Computed values

* alpha-CdSO4 [Pmn21]: LDA cell volume 141.7 Å³, number of atoms in the cell 12
* cadmium mercury sulfide (CdHg3S4) [P-43m, no. 215]: r2SCAN conventional cell volume 208.5 Å³, number of formula units Z 1